K$_2$MoI$_4$O$_{14}$ in C2/c, no. 15
functional: r²SCAN
K 3p PDOS per atom integrated over occupied states: 6.0
occupied K 3p band center relative to the valence band maximum: -10.78 eV
Mo 4d PDOS per atom integrated over occupied states: 3.4
occupied Mo 4d band center relative to the valence band maximum: -3.89 eV
I 5p PDOS per atom integrated over occupied states: 2.2
occupied I 5p band center relative to the valence band maximum: -4.82 eV

FeB-type YbAg
functional: r²SCAN
Yb 5d PDOS per atom integrated over occupied states: 1.7
DOS-weighted average of E − E$_F$ over occupied Yb 5d states: -2.32 eV
Yb 4f PDOS per atom integrated over occupied states: 13.8
DOS-weighted average of E − E$_F$ over occupied Yb 4f states: -0.31 eV
Ag 4d PDOS per atom integrated over occupied states: 9.8
DOS-weighted average of E − E$_F$ over occupied Ag 4d states: -5.33 eV

La$_2$TiPt$_4$Ga$_3$ in P$\bar{4}$m2, no. 115
functional: r²SCAN
Pt 5d PDOS per atom integrated over occupied states: 8.9
DOS-weighted average of E − E$_F$ over occupied Pt 5d states: -3.73 eV
Ga 4s PDOS per atom integrated over occupied states: 1.2
DOS-weighted average of E − E$_F$ over occupied Ga 4s states: -6.94 eV
Ga 4p PDOS per atom integrated over occupied states: 2.2
DOS-weighted average of E − E$_F$ over occupied Ga 4p states: -3.18 eV

RbTl$_2$Al$_3$F$_{12}$ in R$\bar{3}$m, no. 166
functional: r²SCAN
Rb 4p PDOS per atom integrated over occupied states: 5.9
occupied Rb 4p band center relative to the valence band maximum: -6.92 eV
Tl 6s PDOS per atom integrated over occupied states: 1.9
occupied Tl 6s band center relative to the valence band maximum: -0.98 eV
Tl 6p PDOS per atom integrated over occupied states: 0.4
occupied Tl 6p band center relative to the valence band maximum: -2.26 eV

Cs$_3$Sc(AsO$_4$)$_2$ in P$\bar{3}$m1, no. 164
functional: r²SCAN
Cs 5p PDOS per atom integrated over occupied states: 5.9
occupied Cs 5p band center relative to the valence band maximum: -6.45 eV
Sc 3d PDOS per atom integrated over occupied states: 1.2
occupied Sc 3d band center relative to the valence band maximum: -2.87 eV
As 4s PDOS per atom integrated over occupied states: 0.5
occupied As 4s band center relative to the valence band maximum: -7.96 eV

LaIrPtAl$_5$ in Imm2, no. 44
functional: r²SCAN
La 5d PDOS per atom integrated over occupied states: 2.1
DOS-weighted average of E − E$_F$ over occupied La 5d states: -2.45 eV
La 4f PDOS per atom integrated over occupied states: 0.2
DOS-weighted average of E − E$_F$ over occupied La 4f states: -1.55 eV
Ir 5d PDOS per atom integrated over occupied states: 8.2
DOS-weighted average of E − E$_F$ over occupied Ir 5d states: -3.28 eV

Mg$_2$Ir$_3$PdSn$_4$ in P$\bar{4}$m2, no. 115
functional: r²SCAN
Sn 5p PDOS per atom integrated over occupied states: 2.8
DOS-weighted average of E − E$_F$ over occupied Sn 5p states: -4.04 eV

Na$_2$AcAlH$_8$ in P2/m, no. 10
functional: r²SCAN
Ac 6d PDOS per atom integrated over occupied states: 1.9
occupied Ac 6d band center relative to the valence band maximum: -2.75 eV
Ac 5f PDOS per atom integrated over occupied states: 0.5
occupied Ac 5f band center relative to the valence band maximum: -1.99 eV
Al 3p PDOS per atom integrated over occupied states: 2.0
occupied Al 3p band center relative to the valence band maximum: -4.06 eV